First-principles data

1. LiBO2 (Pna21, no. 33): DFT-r2SCAN density 2.88 g/cm³, energy above competing phases -27 meV/atom, cohesive energy 5.93 eV/atom [experimental value: LiBO2 (P21/c): density = 2.18 g/cm³]
2. Cu3PSeS3 (P21, no. 4): r²SCAN+rVV10 density 4.66 g/cm³, energy above competing phases 1 meV/atom, cohesive energy 3.81 eV/atom
3. CaGe (Cmcm, no. 63): DFT-r2SCAN density 3.81 g/cm³, cohesive energy 3.74 eV/atom, states at Fermi level 0.346 per eV per atom
4. C4H4O4Br2 (C2/c, no. 15): r²SCAN+D4 density 2.64 g/cm³, energy above competing phases 136 meV/atom